* tantalum zinc nitride Ta$_{3}$Zn$_{3}$N [Fd$\bar{3}$m, No. 227]: r²SCAN (remark: metallic, and in good metals electrons carry most of the heat) bulk over shear modulus 1.69, longitudinal sound speed 5.30 km/s, transverse sound speed 3.05 km/s, mean sound speed 3.39 km/s, Debye temperature 420 K, minimum lattice thermal conductivity 1.1 W/(m K)
* Ni$_{2}$SbTe$_{2}$ [P6$_{3}$/mmc, No. 194]: r2SCAN+rVV10 electrons per atom (filled shells, Ni 3d) 8.9, band centre from the Fermi level (filled shells, Ni 3d) -2.31 eV, electrons per atom (filled shells, Sb 5s) 1.7, band centre from the Fermi level (filled shells, Sb 5s) -9.97 eV, electrons per atom (filled shells, Sb 5p) 3.3, band centre from the Fermi level (filled shells, Sb 5p) -4.28 eV
* Ti$_{2}$Sn intermetallic [I4/mmm, No. 139]: r²SCAN formation energy -0.34 eV per atom
* RuAl(110) on Mo2N(100) (anti-anatase structure): r2SCAN+rVV10 (remark: this method failed its lab check) work of separation 3.89 J/m², work of adhesion (at most twice the metal's surface energy) 3.89 J/m², contact angle 64 degrees
* Cu6Fe2SnS8 [P-4m2], at 300 K: r²SCAN lattice thermal conductivity (a) 4.2 W/(m K), lattice thermal conductivity (b) 4.2 W/(m K), lattice thermal conductivity (c) 4.3 W/(m K)
* SrGa$_{2}$Se$_{4}$ (strontium selenogallate) [Cccm, No. 66]: r2SCAN+rVV10 elastic constant (C44) 15.4 GPa, elastic constant (C55) 20.3 GPa, elastic constant (C66) 25.6 GPa
* SnS$_{2}$ (tin disulfide) [R$\bar{3}$m, No. 166], mobile holes (h⁺): r2SCAN+SOC highest power factor over relaxation time (300 K) 22 ×10¹⁰ W/(m K² s), highest power factor over relaxation time (600 K) 48 ×10¹⁰ W/(m K² s), highest power factor over relaxation time (900 K) 73 ×10¹⁰ W/(m K² s)
* ordered Mg$_{0.8}$Zn$_{0.2}$Se [R3m, No. 160], Au substitutional on Zn: r2SCAN+rVV10, against HSE06's band edges defect's acceptor level, above the valence-band top 1.51 eV, defect's deepest level, from the nearer band edge 1.51 eV
* Al$_{2}$CaN$_{4}$Si [P3$_{1}$21, No. 152]: r²SCAN magnetic moment 0.00 μB per atom
* Cu$_{3}$In$_{2}$Bi intermetallic [Amm2, No. 38]: vdW-DF-C09 density of states within about 0.2 eV of the Fermi level 0.339 states/eV per atom
* I4/mmm La$_{2}$O$_{2}$Te (102) on top of R$\bar{3}$m NaLuS$_{2}$ (10$\bar{1}$4): r2SCAN+rVV10 work of separation 0.899 J/m², shortest distance across 2.09 Å, interface dipole -0.955 eV
* manganese iron silicide MnFeSi$_{8}$ [Cmmm, No. 65]: r²SCAN (remark: doubtful) lowest optical phonon at the zone centre (negative if imaginary) -74.26 cm⁻¹